DFT results

KLiCdSe2 (#156) | DFT (PBEsol) | unit-cell volume (5 atoms) 128.2 Å³
Ba2SbI (#166) | r2SCAN+rVV10 | unit-cell volume (hexagonal axes, Z = 3) 542.3 Å³
Mg2Cd4SeSTe4 (#8) | DFT (PBEsol) | unit-cell volume 740.6 Å³ | number of formula units Z 2 | volume per atom 30.86 Å³
KInTe2 (#140) | DFT (PBE) | unit-cell volume 582.9 Å³ | number of formula units Z 4 | volume per atom 36.43 Å³